Calculated properties

## tetragonal MgCdSi2As4 (I-4)
DFT (r2SCAN) results
shear modulus G: 33.5 GPa
Young modulus: 86.2 GPa
Poisson's ratio ν: 0.29
mass density: 4.32 g/cm^3
bulk modulus B: 66.8 GPa
elastic anisotropy index Aᵁ: 0.81

## monoclinic Co3O2F4 (P2_1/c)
r2SCAN+U results
shear modulus G: 53.4 GPa
Young modulus: 142 GPa
Poisson's ratio ν: 0.33
mass density: 4.86 g/cm^3
bulk modulus B: 139 GPa
elastic anisotropy index Aᵁ: 1.2

## BaSrAuSb (F-43m)
r2SCAN+rVV10 results
shear modulus G: 20.6 GPa
Young modulus: 52.6 GPa
Poisson's ratio ν: 0.28
mass density: 6.98 g/cm^3
bulk modulus B: 39.4 GPa
elastic anisotropy index Aᵁ: 0.46

## monoclinic Rh4GeSb3 (Pm)
DFT (r2SCAN) results
shear modulus G: 65.9 GPa
Young modulus: 173 GPa
Poisson's ratio ν: 0.31
mass density: 9.93 g/cm^3
bulk modulus B: 151 GPa
elastic anisotropy index Aᵁ: 0.61

## Hf4Ge2CN (P-3m1)
DFT (r2SCAN) results
shear modulus G: 98.4 GPa
Young modulus: 248 GPa
Poisson's ratio ν: 0.26
mass density: 11.9 g/cm^3
bulk modulus B: 172 GPa
elastic anisotropy index Aᵁ: 0.24

## Zn3SeS2 (P3m1)
r2SCAN+rVV10 results
shear modulus G: 33 GPa
Young modulus: 87 GPa

## Be5Te3Se2 (C2)
r2SCAN+rVV10 results
shear modulus G: 48 GPa
Young modulus: 116 GPa

## tetragonal AgCd2AlTe4 (I-42m)
r2SCAN+rVV10 results
shear modulus G: 15 GPa
Young modulus: 41 GPa

## monoclinic Zn2Cr2O7 (Cm)
r2SCAN+U results
shear modulus G: 39.4 GPa
Young modulus: 106 GPa
Poisson's ratio ν: 0.34
mass density: 4.33 g/cm^3
bulk modulus B: 102 GPa
elastic anisotropy index Aᵁ: 0.76

## cubic perovskite rubidium tantalate
DFT (r2SCAN) results
shear modulus G: 138 GPa
Young modulus: 339 GPa

## monoclinic YNbO4 (yttrium orthoniobate) (P2/c)
DFT (r2SCAN) results
shear modulus G: 69.9 GPa
Young modulus: 183 GPa
Poisson's ratio ν: 0.31
mass density: 5.57 g/cm^3
bulk modulus B: 158 GPa
elastic anisotropy index Aᵁ: 0.29
experimental value: YNbO4 (C2/c): density = 5.52 g/cm³

## cubic CuInCr4S8 (F-43m)
DFT (r2SCAN) results
shear modulus G: 41 GPa
Young modulus: 107 GPa

## orthorhombic LiTiO(AsO4) (lithium titanyl arsenate) (Pnma)
DFT (r2SCAN) results
shear modulus G: 54.1 GPa
Young modulus: 138 GPa
Poisson's ratio ν: 0.27
mass density: 3.78 g/cm^3
bulk modulus B: 97.1 GPa
elastic anisotropy index Aᵁ: 0.50

## tetragonal FeCo4 (I4/m)
DFT (r2SCAN) results
shear modulus G: 110 GPa
Young modulus: 279 GPa

## TiTaRe2 (P3m1)
DFT (r2SCAN) results
shear modulus G: 65 GPa
Young modulus: 181 GPa

## trigonal BaCrAsO6 (P312)
r2SCAN+U results
shear modulus G: 45.4 GPa
Young modulus: 120 GPa
Poisson's ratio ν: 0.32
mass density: 4.89 g/cm^3
bulk modulus B: 100 GPa
elastic anisotropy index Aᵁ: 2.0